Calculated properties

Task: estimate the vdW-DF-cx result for Sr2Bi2Se5 (P-3m1).
Answer: average volume per atom 29.1 Å³/atom